Computed values

BaSr4O5 (R-3m), (01-12) surface by DFT (r2SCAN) (remark: about 0.8 eV more on a face of like energy) => surface semilocal ionisation energy 2.64 eV, surface semilocal electron affinity -0.48 eV